orthorhombic FeVO4 (iron vanadate) (#63) | r²SCAN+U | rms displacement of O along the a axis at 298 K: 0.086 Å | rms vibrational amplitude of O in the b direction at 298 K: 0.085 Å | O c-axis RMS displacement at 298 K: 0.085 Å
monoclinic Ni3Au (#12) | PBEsol | average distance between Au and its 12 nearest neighbours: 2.606 Å
substitutional Fe on the Al or Ga site at the Al0.25Ga0.75As/GaAs(001) heterointerface, 1.56×10¹⁴/cm² | HSE06 | ΔE (substituting for Ga in bulk GaAs, relative to the main interface site): 0.01 eV | ΔE vs. main interface site (Ga site, GaAs atomic layer 1): 0.01 eV | substitutional impurity energy on the gallium site in the second atomic plane of Al0.25Ga0.75As, referenced to the principal interface site: 0.00 eV | ΔE (substituting for Ga in bulk Al0.25Ga0.75As, relative to the main interface site): 0.01 eV
trigonal Pb3Zr2TiO9 (#156) | r2SCAN (remark: signs depend on the cell's orientation) | r33 (ionic): -12.1 pm/V | r51 (ionic): -11.0 pm/V | r22 (ionic): 6.86 pm/V | r13 (ionic): -4.84 pm/V
Sn4SbP2 (R-3m), (10-11) surface, 10.5 Å film | TASK | density of electronic states g(E) within roughly 0.2 eV on either side of the Fermi level: 0.285 states/eV per atom
monoclinic Sc4TiO8 (#12), (010) plane strained biaxially by -1.5% | PBEsol | lowest zone-centre optic mode frequency (negative when imaginary): -202.3 cm⁻¹ | relative permittivity εr (electronic contribution, averaged over directions): 4.909 | zero-frequency electronic refractive index (directional average): 2.216
orthorhombic Rb8Bi2Se (#71) | r²SCAN+rVV10 shifted to the HSE06 gap | calculated absorption onset relative to the band gap: 0.24 eV | direct absorption edge (α = 10 μm⁻¹): 2.00 eV | coefficient of direct absorption for 589 nm light: 15 per μm | ideal solar cell efficiency for a 0.5 μm thick absorber with direct absorption only: 15.9 %
monoclinic Y16Se16F15 (#6) | r2SCAN | energy above the hull (EAH): 29 meV/atom | cohesive energy: 5.68 eV/atom | ρ: 4.79 g/cm^3
orthorhombic Sr3Ca4Bi4 (#71) | r²SCAN+rVV10 | elastic stiffness C44: 12.2 GPa | elastic stiffness C55: 13.6 GPa | elastic stiffness C66: 25.4 GPa
rhombohedral CaPt(BO3)2 (#148) | r2SCAN | calculated Eg: 2.7 eV
monoclinic Fr2Tl3I5 (#12) | PBEsol (remark: doubtful) | CBM effective mass: 0.80 m0
tetragonal YIrSi3 (#107) | r2SCAN | n(Y 4d) per atom summed over filled states: 2.1 | occupied Y 4d band centre relative to EF: -3.48 eV | n(Ir 5d) per atom summed over filled states: 8.1 | occupied Ir 5d band centre relative to EF: -4.15 eV | n(Si 3p) per atom summed over filled states: 2.8 | occupied Si 3p band centre relative to EF: -4.54 eV
monoclinic CoHC5O4 (#12) | r2SCAN | mean Co spin moment together with the spin it induces in its surroundings: 3 μ_B
monoclinic Sr2ZnPN (#11), holes in the valence band | HSE06+SOC | Seebeck coefficient S at T = 900 K and doping concentration 1e+18 cm⁻³: 610 μV K⁻¹ | Seebeck coefficient S at T = 900 K and doping concentration 1e+19 cm⁻³: 412 μV K⁻¹ | Seebeck coefficient S at T = 900 K and doping concentration 1e+20 cm⁻³: 219 μV K⁻¹ | Seebeck coefficient S at T = 900 K and doping concentration 1e+21 cm⁻³: 50 μV K⁻¹
monoclinic KAu(N3)4 (#15) | r2SCAN | elastic stiffness C44: 5.2 GPa | elastic stiffness C55: 8.4 GPa | elastic stiffness C66: 8.0 GPa | elastic stiffness C15: 6.9 GPa | elastic stiffness C25: 2.2 GPa | elastic stiffness C35: 0.3 GPa
cubic Y6Al2N (111) (#225), 5.5-Å-thick slab | r2SCAN | WF: 3.7 eV